{"formula": "L12 MnPt3", "sg": "Pm-3m, No. 221", "xc": "SevenNet-0 (machine-learned potential)", "unit-cell volume (4 atoms) [Å³]": 60.89, "volume per atom [Å³]": 15.22}
{"formula": "Cu2Mg3Ni2O8", "sg": "P-1", "xc": "r²SCAN", "cell volume V [Å³]": 145.7, "number of formula units Z": 1}
{"formula": "TaMo3W2Al2", "sg": "I4mm", "xc": "MACE-MPA-0 (machine-learned potential)", "volume of the unit cell (Z = 2) [Å³]": 252.0}
{"formula": "orthorhombic CaNiGe2", "sg": "Cmcm, No. 63", "xc": "r²SCAN", "unit cell volume [Å³]": 291.4, "number of formula units Z": 4}
{"formula": "monoclinic TaIBr4", "sg": "C2/m, No. 12", "xc": "r2SCAN+D4", "conventional cell volume (Z = 4) [Å³]": 825.1, "volume per atom [Å³]": 34.38}
{"formula": "cubic Ta6SnAu", "sg": "Pm-3, No. 200", "xc": "SG4", "cell volume V [Å³]": 142.6, "number of atoms in the cell": 8}
{"formula": "orthorhombic La6Co2Zn", "sg": "Immm, No. 71", "xc": "r²SCAN", "cell volume (36 atoms) [Å³]": 1005}
{"formula": "monoclinic ordered Sn0.25Si0.25Ge0.5", "sg": "Cm, No. 8", "xc": "MACE-MPA-0 (machine-learned potential)", "volume of the conventional unit cell [Å³]": 202.1, "number of atoms in the cell": 8}
{"formula": "cubic LaLu3S4", "sg": "Pm-3m, No. 221", "xc": "SevenNet-0 (machine-learned potential)", "volume of the unit cell [Å³]": 167.9, "number of atoms in the cell": 8}
{"formula": "cubic MnRu2Sn", "sg": "Fm-3m, No. 225", "xc": "GGA-PBEsol", "remark": "not the ground state", "unit cell volume [Å³]": 232.6, "number of atoms in the cell": 16}
{"formula": "Ta2Mo3C2N3", "sg": "P-6m2", "xc": "r2SCAN+D3(BJ)", "volume of the conventional unit cell [Å³]": 104.4, "number of formula units Z": 1}
{"formula": "orthorhombic IrCoNiSi6", "sg": "Imm2, No. 44", "xc": "GGA-PBEsol", "cell volume V [Å³]": 243.5, "number of formula units Z": 2}
{"formula": "triclinic ordered ZnHf0.125Ti0.875N2", "sg": "P1, No. 1", "xc": "r2SCANh", "unit cell volume (32 atoms) [Å³]": 386.9}
{"formula": "auricupride (Cu3Au)", "xc": "r²SCAN", "volume of the conventional unit cell (Z = 1) [Å³]": 52.00, "volume per atom [Å³]": 13.00}
{"formula": "cubic TaRu3", "sg": "Pm-3m, No. 221", "xc": "GGA-PBE", "unit cell volume (Z = 1) [Å³]": 59.01}
{"formula": "orthorhombic YSc2Te", "sg": "Pnma, No. 62", "xc": "r²SCAN", "cell volume [Å³]": 430.2, "number of formula units Z": 4}
{"formula": "orthorhombic BeHF", "sg": "Cmcm, No. 63", "xc": "r2SCAN+rVV10", "volume of the conventional unit cell (Z = 12) [Å³]": 372.2, "volume per atom [Å³]": 10.34}
{"formula": "orthorhombic Al5P2Bi3", "sg": "Imm2, No. 44", "xc": "r²SCAN", "unit cell volume (Z = 2) [Å³]": 535.4, "volume per atom [Å³]": 26.77}
{"formula": "NiPt3Pd2Au2", "sg": "Fmm2", "xc": "GGA-PBE", "unit cell volume [Å³]": 501.2, "number of atoms in the cell": 32}
{"formula": "BaSn(SO4)2", "sg": "P-3", "xc": "r²SCAN", "unit-cell volume [Å³]": 190.1, "number of formula units Z": 1}
{"formula": "Hf2ZrMoSi2", "sg": "Fmm2", "xc": "GGA-PBEsol", "cell volume (Z = 4) [Å³]": 411.7, "volume per atom [Å³]": 17.16}
{"formula": "tetragonal Ta2RuGe2", "sg": "P4/mbm, No. 127", "xc": "LDA", "conventional cell volume [Å³]": 155.6, "number of formula units Z": 2, "volume per atom [Å³]": 15.56}
{"formula": "orthorhombic SeO3", "sg": "Cmcm, No. 63", "xc": "LDA", "remark": "doubtful: it relaxed to a cell whose proportions differ from the given one's by over 8%", "conventional cell volume [Å³]": 270.7, "number of atoms in the cell": 16}
{"formula": "tetragonal Ba3O2", "sg": "I41md, No. 109", "xc": "r2SCAN+rVV10", "unit cell volume [Å³]": 729.6, "number of formula units Z": 4}
{"formula": "Ru5OsAl7", "sg": "I4mm", "xc": "r²SCAN", "unit cell volume [Å³]": 348.4, "number of atoms in the cell": 26, "volume per atom [Å³]": 13.40}
{"formula": "Tl2HgTiSe4", "sg": "Fddd", "xc": "r2SCAN+rVV10", "unit cell volume (64 atoms) [Å³]": 1864, "volume per atom [Å³]": 29.13}
{"formula": "Cu2Mn2TeO6", "sg": "C2/m", "xc": "PET-OMat-S (machine-learned potential)", "remark": "not the ground state", "unit cell volume [Å³]": 319.5, "number of atoms in the cell": 22}
{"formula": "orthorhombic Nb2Ni3", "sg": "Immm, No. 71", "xc": "MACE-MPA-0 (machine-learned potential)", "cell volume [Å³]": 137.7, "number of atoms in the cell": 10}
{"formula": "Li3Cd", "sg": "Fm-3m", "xc": "MACE-MPA-0 (machine-learned potential)", "unit cell volume [Å³]": 298.6, "number of atoms in the cell": 16}
{"formula": "NaNi2Se2", "sg": "P-3m1", "xc": "r²SCAN", "volume of the unit cell [Å³]": 91.25, "number of atoms in the cell": 5}
{"formula": "orthorhombic CoPS", "sg": "Pca21, No. 29", "xc": "PET-OMat-S (machine-learned potential)", "unit cell volume [Å³]": 158.5, "number of formula units Z": 4}
{"formula": "cubic HfGe", "sg": "Fm-3m, No. 225", "xc": "PET-OMAD-S (machine-learned potential)", "unit-cell volume [Å³]": 154.3, "number of atoms in the cell": 8}